Task: estimate the r2SCAN+rVV10 result for Ni$_3$InP$_5$ (Pmn2$_1$).
Answer: density ρ 5.68 g cm⁻³, energy above the lowest-energy combination of other phases 79 meV atom⁻¹, E$_{coh}$ 4.27 eV per atom and density of states at the Fermi level 0.25 per eV per atom